1. MgKRbCl4 (space group I4mm): r2SCAN cell volume V (Z = 2) 392.9 Å³
2. Zr3TaV4Ge4 (space group I4mm): rev-vdW-DF2 cell volume V (24 atoms) 396.7 Å³
3. NbNiP2 (space group P6_3/mmc): PBEsol cell volume V (Z = 2) 109.7 Å³, volume per atom 13.72 Å³
4. Cu2BaSi (space group P6_3/mmc): PET-OMAD-S (machine-learned potential) cell volume V 166.3 Å³, number of formula units Z 2, volume per atom 20.79 Å³